Computed values

SrCa3Ge2O8 in Pm by rigid-ion Morse (force field) => cell volume 173.7 Å³, number of formula units Z 1
Pd₂Cu₂Sn in C2/m by MACE-MPA-0 (machine-learned potential) => cell volume (Z = 2) 152.0 Å³
SnSiGe₂ in R3m by PET-MAD-S 1.6 (machine-learned potential) => cell volume (hexagonal axes, 12 atoms) 300.1 Å³
monoclinic scheelite VBiO₄ by r2SCAN => cell volume (24 atoms) 304.8 Å³
AlSF in Amm2 by rev-vdW-DF2 => cell volume (6 atoms) 114.0 Å³
RbGaCuN₂ in P4̄m2 by SevenNet-0 (machine-learned potential) => cell volume 86.34 Å³, number of atoms in the cell 5
In8Cr(PF6)7F6 in P1 by r2SCAN => cell volume 953.6 Å³, number of formula units Z 1, volume per atom 14.90 Å³
RhBO₃ in R3̄c by PBEsol => cell volume (hexagonal axes, 30 atoms) 266.3 Å³, volume per atom 8.876 Å³